Ac2PH2Br (space group P-3m1) by DFT (LDA) → volume of the conventional unit cell 125.5 Å³, number of atoms in the cell 6
GaPdY₂ (space group Amm2) by SCAN → unit cell volume 182.5 Å³, number of atoms in the cell 8
BrClNa₆O₂ (space group Cmmm) by MACE-MPA-0 (machine-learned potential) (remark: doubtful) → unit cell volume 400.8 Å³, number of formula units Z 2
BiC₂PbTi₄ (space group P-6m2) by DFT (r2SCAN) → unit-cell volume (8 atoms) 126.1 Å³